triclinic CuMnGaSeS<sub>2</sub> in No. 1 by PET-OMat-S (machine-learned potential) (remark: not the ground state) => volume of the conventional unit cell 251.9 Å³, number of atoms in the cell 12, volume per atom 20.99 Å³
hexagonal WPF in No. 187 by DFT (LDA) => volume of the conventional unit cell 84.57 Å³, number of formula units Z 2